Fr2PdSb (francium palladium antimonide) in Amm2 was studied in PET-MAD-S 1.6 (machine-learned potential), where its volume of the unit cell (Z = 4) equals 660.7 Å³. Within bond-order (force field), ZnTe (zinc telluride) in P6422 (remark: doubtful: it relaxed to a cell whose proportions differ from the given one's by over 8%) is found to have a cell volume V of 147.8 Å³ and a number of atoms in the cell of 6. MnRhSe2 (manganese rhodium selenide) in Pmm2 was studied in r2SCAN+rVV10, where its volume of the conventional unit cell (4 atoms) equals 82.20 Å³. Within DFT-PBEsol, scheelite-type ZrSiO4 is found to have a cell volume of 235.0 Å³ and a number of formula units Z of 4. HgCd2Zn3Te6 (mercury cadmium zinc telluride) in P3m1 was studied in rVV10, where its unit cell volume equals 399.5 Å³ and its number of formula units Z equals 1. Within PET-OMat-S+D3(BJ) (machine-learned potential), Mg4Zn4Te7Se in Pm is found to have a unit cell volume of 477.0 Å³ and a number of atoms in the cell of 16. K2Na4Be2O5 (potassium sodium beryllium oxide) in P42/mnm was studied in DFT-r2SCAN, where its cell volume V (26 atoms) equals 348.9 Å³. HgZn3Se4 (mercury zinc selenide) in P3m1 was studied in Stillinger-Weber (force field), where its unit cell volume equals 192.1 Å³ and its number of atoms in the cell equals 8.